First-principles data

Crystal	Space group	Case	Functional	Remark	Result
rutile tin(IV) oxide	#136	V_Sn–H_i center	r²SCAN	v_Sn–H_i can rearrange into a lower defect; v_Sn(-4) may not be converged; v_Sn can rearrange into a lower defect	pairing energy ((V_Sn-H_i)′′′ from V_Sn′′′′ + H_i^•, energy cost of separating the pair) 3.38 eV
C4H6CuN3	#122	-	r²SCAN+rVV10 shifted to the HSE06 gap	-	ordinary refractive index at 589 nm 1.88; refractive index along the c axis at 589 nm 1.82